Task: estimate the r2SCAN meta-GGA result for SrNiTeO<sub>6</sub> (P312, no. 149).
Answer: softest optical mode frequency at q = 0 (negative if unstable) 125.3 1/cm, direction-averaged optical dielectric constant 4.741 and orientationally averaged refractive index in the long-wavelength limit 2.177

Q: What does DFT (PBEsol) give for Pd<sub>4</sub>GeSi (P4/mmm, no. 123)?
A: The softest optical mode frequency at q = 0 (negative if unstable) is 102.1 1/cm, the basal-plane ρ<sub>e</sub>-ph at 300 K is 8.284 μΩ·cm, the ρ<sub>c</sub> (phonon-limited, 300 K) is 5.443 μΩ·cm, the λ<sub>e</sub>-ph is 0.289 and the electronic MFP λ<sub>e</sub> (T = 300 K) is 19.85 nm.

Task: estimate the r2SCAN meta-GGA result for CaTlSbBr<sub>2</sub>Cl<sub>4</sub> (C2, no. 5) (uniaxial [001] strain of +3%).
Answer: softest optical mode frequency at q = 0 (negative if unstable) 26.96 1/cm, direction-averaged optical dielectric constant 3.469 and orientationally averaged refractive index in the long-wavelength limit 1.862

Q: What does DFT (PBEsol) give for CeOsSi<sub>3</sub> (I4mm, no. 107)?
A: The softest optical mode frequency at q = 0 (negative if unstable) is 109.0 1/cm.

Q: What does rVV10 give for monoclinic NO<sub>2</sub> (at 4 gigapascals)?
A: The softest optical mode frequency at q = 0 (negative if unstable) is 64.18 1/cm.

Task: estimate the PET-OMAD-S (machine-learned potential) result for La3SbAs2 (Immm).
Answer: softest optical mode frequency at q = 0 (negative if unstable) 27.06 1/cm

Q: What does DFT (PBEsol) give for LiHg2AlSe4 (I-4) (+2% biaxial strain in the (110) plane)?
A: The softest optical mode frequency at q = 0 (negative if unstable) is 28.43 1/cm.

Task: estimate the DFT (PBEsol) result for TiRhNi<sub>2</sub> (I4/mmm, no. 139) (cell parameters taken from TiRhCu<sub>2</sub>).
Answer: softest optical mode frequency at q = 0 (negative if unstable) 142.9 1/cm

Q: What does r2SCAN meta-GGA give for Zr<sub>3</sub>Ti<sub>3</sub>Ge<sub>2</sub>As (P-62m, no. 189) ((0001) in-plane biaxial strain of -1%)?
A: The softest optical mode frequency at q = 0 (negative if unstable) is 142.4 1/cm.

Q: What does PET-OMat-S (machine-learned potential) give for Ta<sub>4</sub>CoSi (I422, no. 97) (uniaxial [110] strain of -1.6%)?
A: The softest optical mode frequency at q = 0 (negative if unstable) is 74.59 1/cm.

Q: What does r2SCAN meta-GGA give for Sr<sub>2</sub>IrCuN<sub>2</sub> (Pmmm, no. 47) (cell parameters taken from Ca<sub>2</sub>IrCuN<sub>2</sub>)?
A: The softest optical mode frequency at q = 0 (negative if unstable) is 85.42 1/cm.

Q: What does r2SCAN meta-GGA give for Pb<sub>2</sub>CdSnSe<sub>4</sub> (P2/m, no. 10)?
A: The softest optical mode frequency at q = 0 (negative if unstable) is 27.03 1/cm.

Q: What does r2SCAN meta-GGA give for Cs<sub>3</sub>SeO<sub>4</sub>H (P-43m, no. 215) (cell parameters taken from Cs<sub>3</sub>SO<sub>4</sub>H)?
A: The softest optical mode frequency at q = 0 (negative if unstable) is -35.41 1/cm.

Task: estimate the DFT (PBEsol) result for In<sub>3</sub>GaAlSb<sub>5</sub> (Cm, no. 8).
Answer: softest optical mode frequency at q = 0 (negative if unstable) 36.28 1/cm

Q: What does SevenNet-0 (machine-learned potential) give for Hf<sub>4</sub>Ni (I4/m, no. 87) (at 6 gigapascals)?
A: The softest optical mode frequency at q = 0 (negative if unstable) is 47.15 1/cm.

Q: What does DFT (PBEsol) give for Ca<sub>2</sub>TeF<sub>2</sub> (I4/mmm, no. 139)?
A: The softest optical mode frequency at q = 0 (negative if unstable) is 94.16 1/cm, the Tr(κ<sub>L</sub>)/3 at 300 K is 4.053 W/m·K, the lattice contribution to the thermal conductivity normal to the c axis at 300 K is 4.511 W/m·K and the isotropic average of the lattice thermal conductivity tensor at 300 K in the absence of isotopic disorder is 4.097 W/m·K.